GaPtMg2Ba [#123] was studied in DFT (r2SCAN), where its Ba magnetic moment equals 0.18 Bohr magnetons and its Pt magnetic moment equals 0.11 Bohr magnetons.
Within DFT (r2SCAN), RhLa3Sr [#194] is found to have a Sr magnetic moment of 0.10 Bohr magnetons, a La magnetic moment of 0.07 Bohr magnetons and a Rh magnetic moment of 0.04 Bohr magnetons.
RaSrEuSbO6 [C2/c] was studied in DFT (r2SCAN), where its Eu magnetic moment equals 5.92 Bohr magnetons.
CuRh6Fe [#123] was studied in DFT (r2SCAN), where its Fe magnetic moment equals 3.38 Bohr magnetons and its Cu magnetic moment equals 0.12 Bohr magnetons.
Co4Hf3Mg [#166] was studied in DFT (r2SCAN), where its Mg magnetic moment equals -0.07 Bohr magnetons.
Ag2PuI6 [R3] was studied in r2SCAN+rVV10, where its Pu magnetic moment equals 4.43 Bohr magnetons.
CrMg2BaH8 [#164] was studied in DFT (r2SCAN), where its Cr magnetic moment equals 1.35 Bohr magnetons.
Within r2SCAN+rVV10, Pu2MnNa3Se6 [#12] is found to have a Mn magnetic moment of 4.43 Bohr magnetons and a Pu magnetic moment of 4.56 Bohr magnetons.
Within DFT (r2SCAN), MoFeNiPt [I-4m2] is found to have a Mo magnetic moment of -0.47 Bohr magnetons, a Fe magnetic moment of 2.83 Bohr magnetons and a Ni magnetic moment of 0.29 Bohr magnetons.
Within DFT (r2SCAN), Co4Hf3Ge2Si2 [#71] is found to have a Co magnetic moment of 0.62 Bohr magnetons.
In2ZnSr4 [#166] was studied in DFT (r2SCAN), where its Zn magnetic moment equals -0.07 Bohr magnetons and its In magnetic moment equals 0.27 Bohr magnetons.
Ag2GaGeS4 [I-4] was studied in DFT (r2SCAN), where its Ge magnetic moment equals 0.14 Bohr magnetons and its S magnetic moment equals 0.11 Bohr magnetons.
Within r2SCAN+rVV10, C6H18Cl2MnN18O4 [P3] is found to have a Mn magnetic moment of 4.14 Bohr magnetons.
Within r2SCAN+rVV10, NpInPb2Cl8 [#10] is found to have a Np magnetic moment of 3.68 Bohr magnetons.
Within r2SCAN+U+rVV10, CrBaKCl6 [#163] is found to have a Cr magnetic moment of 2.75 Bohr magnetons.
Within r2SCAN+U, copper manganite (CuMn2O4) [#74] is found to have a Cu magnetic moment of -0.16 Bohr magnetons.